Computed values

We ran r2SCAN on triclinic F1 O4 Rb1 S1 in P$\bar{1}$, #2 and found that its electron Frohlich coupling is 17.6 and its mean longitudinal polar phonon is 24 meV.